First-principles data

r²SCAN gives the (001) surface of TaP (space group I41md) (ending in P over Ta and, on the other side, ending in Ta over P) a surface energy γ̄ (mean of top and bottom surfaces) of 2.65 J m⁻² and an azimuthally averaged mean surface stress (tensile > 0) of 2.3 N/m.
PBE0 gives a magnesium substitutional on zirconium complexed with a nitrogen substitutional on oxygen (Mg_Zr–N_O) in monoclinic ZrO₂ (remark: the host may rearrange around N_O(+3)) a pair binding energy ((Mg_Zr–N_O)³⁺ formed from Mg_Zr⁰ + N_O³⁺, energy cost of separating the pair) of 3.41 eV and a pair binding energy ((Mg_Zr–N_O)⁺ formed from Mg_Zr²⁻ + N_O³⁺, energy cost of separating the pair) of 2.58 eV.
r2SCAN+U gives ZnMnTeO6 (space group P-31c) (at 300 K) a median heat-carrier speed in the most thermally conductive direction of 3.0 km s⁻¹ and a median lifetime of phonons carrying heat along the best-conducting direction of 10 ps.
r²SCAN predicts that BaCu2Zn (space group R-3m) has a real part of the dielectric constant at a wavelength of 633 nm of -8.9 and an absorptive part ε_2 of the complex permittivity for 633 nm light of 11.
r²SCAN predicts that a bromine substitutional on tellurium (Br_Te) in ScTeS (space group Cmcm, orthorhombic) (1 in 12) has a ΔE_sub of -1.09 eV.
rev-vdW-DF2 gives HfZrO₄ (space group P-4m2, tetragonal) (-1.2% biaxial strain in the (001) plane) (remark: doubtful) a hole effective mass (harmonic mean over directions) of 1.228 m_0.
r2SCAN+rVV10 predicts that B(01-12) [R-3m] on top of Bi₂Se₃(0001) [R-3m] has an ideal work of separation of 2.19 J m⁻², a shortest nearest-neighbour distance across the interface of 2.04 angstrom and an interface dipole (ID) of 0.23 eV.
r2SCAN+rVV10 predicts that a bilayer with PtTeS on top of WS₂ has an adhesion energy of 16.30 meV/Å², an interlayer distance d of 3.362 angstrom and an interfacial dipole shift of 0.119 eV.
r2SCAN+rVV10 gives amorphous Si₂₃.₁Ca₂₀.₅O₃₅.₅N₂₀.₉ (remark: a learned potential made the glass) an ε_∞ of 3.27 and an ε(0) of 11.0.
r²SCAN predicts that a chemically disordered alloy of ScₓY₁₋ₓVO₄ (x = 0.25) (space group I4₁/amd, tetragonal) has a mean first-shell distance R for Sc–O pairs of 2.27 angstrom and a mean first-shell distance R for Y–O pairs of 2.36 angstrom.
r²SCAN gives Rb₂KCdH₅ (space group I4/mcm, tetragonal) an average Bader volume of Rb of 28.8 Å³, an average Bader volume of K of 25.1 Å³, an average Bader volume of Cd of 25.3 Å³ and an average Bader volume of H of 15.7 Å³.
r2SCAN+rVV10 predicts that amorphous germanium-silicon-tellurium-selenium (6 at.% Ge, 15 at.% Si, 25 at.% Te and 54 at.% Se) (remark: a learned potential made the glass; this method failed its lab check; its conductivities tend to be low) has an Allen-Feldman thermal conductivity at 600 K of 0.123 W m-1 K-1.